First-principles data

Q: What does PBEsol+DMFT give for tetragonal AlBInLaRu2 [No. 99]?
A: The Sommerfeld coefficient is 5.244 mJ/(mol K²).

Task: estimate the PBEsol+DMFT result for hexagonal epsilon-NNb (at 1.5 GPa).
Answer: Sommerfeld coefficient 3.546 mJ/(mol K²)
As measured, NNb (phase not stated) at ambient pressure has a Sommerfeld coefficient of 2.6 mJ/(mol K²) (low-temperature specific heat).

Task: estimate the PBEsol+DMFT result for the (001) surface of YRuO3 [Pnma] (10.2 Å film).
Answer: Sommerfeld coefficient 25.385 mJ/(mol K²)

Q: What does PBEsol+DMFT give for cubic FeHf3 [No. 223] (remark: not the ground state)?
A: The Sommerfeld coefficient is 16.148 mJ/(mol K²).